Computed values

Pd<sub>4</sub>SbP (Cmc2<sub>1</sub>, no. 36) by r²SCAN → 4d-projected electron count per Pd site in the occupied bands 9.2, barycentre of the filled part of the Pd 4d band referenced to the Fermi energy -3.49 eV, 5s-projected electron count per Sb site in the occupied bands 1.6, barycentre of the filled part of the Sb 5s band referenced to the Fermi energy -10.01 eV, 5p-projected electron count per Sb site in the occupied bands 3.3, barycentre of the filled part of the Sb 5p band referenced to the Fermi energy -4.12 eV
SbP<sub>5</sub>O<sub>14</sub> (Pnma, no. 62) by r²SCAN → 2p-projected electron count per O site in the occupied bands 4.9, occupied O 2p band center relative to the valence band maximum -3.36 eV
alpha-BeH<sub>2</sub> (Ibam, no. 72) by r²SCAN → 1s-projected electron count per H site in the occupied bands 1.0, occupied H 1s band center relative to the valence band maximum -2.04 eV
Au<sub>5</sub>SnSb<sub>2</sub> (P2<sub>1</sub>/m, no. 11) by r²SCAN → 5d-projected electron count per Au site in the occupied bands 9.7, barycentre of the filled part of the Au 5d band referenced to the Fermi energy -4.75 eV, 5s-projected electron count per Sn site in the occupied bands 1.7, barycentre of the filled part of the Sn 5s band referenced to the Fermi energy -7.30 eV, 5p-projected electron count per Sn site in the occupied bands 2.7, barycentre of the filled part of the Sn 5p band referenced to the Fermi energy -3.60 eV
Gd<sub>2</sub>AgSi<sub>3</sub> (Imm2, no. 44) by r²SCAN → 5d-projected electron count per Gd site in the occupied bands 2.3, barycentre of the filled part of the Gd 5d band referenced to the Fermi energy -2.52 eV, 4f-projected electron count per Gd site in the occupied bands 7.0, barycentre of the filled part of the Gd 4f band referenced to the Fermi energy -5.45 eV, 4d-projected electron count per Ag site in the occupied bands 9.7, barycentre of the filled part of the Ag 4d band referenced to the Fermi energy -5.98 eV
C<sub>16</sub>H<sub>14</sub>IN<sub>3</sub>O<sub>2</sub> (P1, no. 1) by r2SCAN+rVV10 → 2p-projected electron count per C site in the occupied bands 2.8, occupied C 2p band center relative to the valence band maximum -5.38 eV, 1s-projected electron count per H site in the occupied bands 0.7, occupied H 1s band center relative to the valence band maximum -6.04 eV, 2p-projected electron count per O site in the occupied bands 4.1, occupied O 2p band center relative to the valence band maximum -4.97 eV
LaPd2Cu (R-3m) by r²SCAN → 3d-projected electron count per Cu site in the occupied bands 9.7, barycentre of the filled part of the Cu 3d band referenced to the Fermi energy -2.46 eV
Bi2MgCoO6 (P21/c) by r2SCAN+U → 2p-projected electron count per O site in the occupied bands 5.0, barycentre of the filled part of the O 2p band referenced to the Fermi energy -3.25 eV
Ba<sub>3</sub>Sb<sub>2</sub>O<sub>7</sub> (I4/mmm, no. 139) by r²SCAN → 5p-projected electron count per Ba site in the occupied bands 5.9, barycentre of the filled part of the Ba 5p band referenced to the Fermi energy -13.80 eV, 5s-projected electron count per Sb site in the occupied bands 1.2, barycentre of the filled part of the Sb 5s band referenced to the Fermi energy -8.07 eV, 5p-projected electron count per Sb site in the occupied bands 1.2, barycentre of the filled part of the Sb 5p band referenced to the Fermi energy -6.78 eV
FeNi<sub>6</sub>Rh<sub>2</sub> (C2/m, no. 12) by r²SCAN → 3d-projected electron count per Fe site in the occupied bands 6.5, barycentre of the filled part of the Fe 3d band referenced to the Fermi energy -3.47 eV, 3d-projected electron count per Ni site in the occupied bands 8.8, barycentre of the filled part of the Ni 3d band referenced to the Fermi energy -2.23 eV, 4d-projected electron count per Rh site in the occupied bands 8.4, barycentre of the filled part of the Rh 4d band referenced to the Fermi energy -3.00 eV
C19H16FN3O (P-1) by r2SCAN+rVV10 → 2p-projected electron count per C site in the occupied bands 2.8, occupied C 2p band center relative to the valence band maximum -4.70 eV, 1s-projected electron count per H site in the occupied bands 0.7, occupied H 1s band center relative to the valence band maximum -5.32 eV, 2p-projected electron count per O site in the occupied bands 4.6, occupied O 2p band center relative to the valence band maximum -2.77 eV
V<sub>4</sub>O<sub>9</sub> (Pnma, no. 62) by r2SCAN+U → 3d-projected electron count per V site in the occupied bands 2.9, barycentre of the filled part of the V 3d band referenced to the Fermi energy -4.69 eV, 2p-projected electron count per O site in the occupied bands 4.8, barycentre of the filled part of the O 2p band referenced to the Fermi energy -4.43 eV